First-principles data

| Compound | Symmetry | Method | Result |
|---|---|---|---|
| Ta2VMn | P4/mmm | DFT (r2SCAN) | EFG V<sub>zz</sub> (Ta) 7.54 ×10²¹ V/m²; asymmetry parameter η of the Ta EFG tensor 0.86; magnitude of the Ta quadrupole coupling constant 578 MHz; highest Ta NQR frequency 114 MHz; EFG V<sub>zz</sub> (V) -0.88 ×10²¹ V/m²; asymmetry parameter η of the V EFG tensor 0.00 |
| hexagonal Gd<sub>3</sub>Ni<sub>8</sub>Al | No. 194 | DFT (r2SCAN) | EFG V<sub>zz</sub> (Al) -1.63 ×10²¹ V/m²; asymmetry parameter η of the Al EFG tensor 0.00; magnitude of the Al quadrupole coupling constant 5.80 MHz; highest Al NQR frequency 1.74 MHz |
| Ca5Pd6In | Immm | DFT (r2SCAN) | EFG V<sub>zz</sub> (In) -2.83 ×10²¹ V/m²; asymmetry parameter η of the In EFG tensor 0.29; magnitude of the In quadrupole coupling constant 52.8 MHz; highest In NQR frequency 8.75 MHz |
| Na2TaPN4 | I-4 | DFT (r2SCAN) | EFG V<sub>zz</sub> (Ta) -3.32 ×10²¹ V/m²; asymmetry parameter η of the Ta EFG tensor 0.00; magnitude of the Ta quadrupole coupling constant 254 MHz; highest Ta NQR frequency 54.5 MHz; EFG V<sub>zz</sub> (P) 0.00 ×10²¹ V/m²; EFG V<sub>zz</sub> (N) 3.00 ×10²¹ V/m² |